First-principles data

ordered Ta0.5Nb0.5N (Imm2, orthorhombic)
functional: DFT-r2SCAN
bulk modulus: 347 GPa